{"compound": "CaHfLaO₆Sc", "space_group": "Pc", "system": "(112̄) surface", "method": "DFT (r2SCAN)", "surface energy [J/m²]": 1.38}